CaIrO3 [Cmcm, #63] by r²SCAN (remark: the magnetic order is undecided) => net moment 0.00 μB/formula unit
TlIn2NpCl6 [C2/m, #12] by r²SCAN+U => net moment 4.0 μB/formula unit